With PBEsol, we obtain for L10 PdPt a unit cell volume (2 atoms) of 29.45 Å³.

Calculations on C2 Pa1 Th1 (R-3m) with r2SCAN+rVV10 yield a unit cell volume (hexagonal axes) of 212.0 Å³ and a number of atoms in the cell of 12.